First-principles data

compound; symmetry; method; remark; result
VCrRh2; P4/mmm; DFT-r2SCAN; -; magnetic moment 0.00 μB/formula unit
chervetite (lead(II) pyrovanadate); -; r2SCAN+rVV10; -; net magnetic moment 0.00 μB/formula unit
SnLiSe2; No. 2; DFT-r2SCAN; -; total magnetic moment 0.00 μB per formula unit
Li3BaInO4; P42/m; DFT-r2SCAN; -; total spin moment per formula unit 0.00 μB
Ni5SrP2; No. 12; DFT-r2SCAN; the magnetic order is undecided; net magnetic moment 0.7 μB per formula unit
Mn4BaAs2Te2; No. 139; r2SCAN+rVV10; -; total spin moment 0.00 μB/formula unit
MnCoCu2S4; No. 82; DFT-r2SCAN; -; net moment 0.00 μB/formula unit
RhMnNa2F7; No. 74; DFT-r2SCAN; -; total magnetic moment per formula unit 0.00 μB
PdNiPt10; No. 10; DFT-r2SCAN; "doubtful; another spin order may be lower"; net moment 1.89 μB/formula unit
Fe5Hf; No. 216; DFT (LDA); -; magnetic moment 10.17 μB per formula unit
TlRbCl2; No. 123; r2SCAN+rVV10; -; magnetic moment 0.00 μB per formula unit
PdCo; P3m1; DFT-r2SCAN; another spin order may be lower; magnetic moment 2.22 μB per formula unit
cubic nickel(II) chromite; -; DFT-r2SCAN; -; net moment 4.00 μB/formula unit
MgFe3Ni4Sb4; P-43m; DFT-r2SCAN; -; net magnetic moment 0.00 μB per formula unit
In2CuSm; No. 63; DFT-r2SCAN; 4f moments left out; total magnetic moment per formula unit 0.00 μB
FeInIrS5; Cc; r2SCAN+rVV10; -; net magnetic moment 0.00 μB per formula unit